* β′-Ni2TiAl: LDA total magnetic moment per formula unit 0.00 μB
* Ti3AuO in Pm-3m, #221: r2SCAN total magnetic moment per formula unit 1.89 μB